r²SCAN gives AlSc2B6 [P6/mmm] a unit cell volume of 85.05 Å³, a number of formula units Z of 1 and a volume per atom of 9.450 Å³. LDA gives AgLaMgP2 [P3m1] a unit cell volume of 104.0 Å³ and a number of atoms in the cell of 5. PET-OMat-S (machine-learned potential) predicts that c-Si has a unit cell volume of 163.4 Å³, a number of atoms in the cell of 8 and a volume per atom of 20.42 Å³. r²SCAN predicts that Cu2ReO5 [P-1] has a cell volume (Z = 2) of 215.2 Å³. r²SCAN gives Ca3AsP2 [P-62m] a unit cell volume of 298.8 Å³, a number of formula units Z of 2 and a volume per atom of 24.90 Å³. HISS gives Bi4ZrHf3Y4 [C2/m] a unit-cell volume of 626.5 Å³ and a number of atoms in the cell of 24. r²SCAN predicts that CaPbB2O6 [R-3] has a unit cell volume (hexagonal axes) of 349.8 Å³ and a number of atoms in the cell of 30. SevenNet-0 (machine-learned potential) gives BaSiN2 [Cmce] a unit-cell volume (Z = 8) of 507.1 Å³. rev-vdW-DF2 gives ZrSeTe [P2_1/m] a unit cell volume of 168.7 Å³, a number of atoms in the cell of 6 and a volume per atom of 28.11 Å³. PBEsol gives ZrTiSr2O6 [P4/mmm] a unit cell volume of 130.3 Å³ and a number of atoms in the cell of 10. PET-OMAD-S+D3(BJ) (machine-learned potential) predicts that rutile SnO2 [P4_2/mnm] has a unit-cell volume (Z = 2) of 72.08 Å³. rigid-ion Morse (force field) predicts that ZrSc2MgO6 [R3] has a volume of the conventional unit cell (hexagonal axes, 30 atoms) of 355.1 Å³ and a volume per atom of 11.84 Å³.